With r2SCAN, we obtain for orthorhombic Y$_2$Ag intermetallic (space group Pnma) an imaginary part of the interband dielectric function at 3 eV of 10 and an imaginary part of the interband dielectric function at 5 eV of 4.5.
Calculations on trigonal zinc chloride (space group P$\bar{3}$m1) with r2SCAN yield a theoretical min. direct gap of 5.06 eV.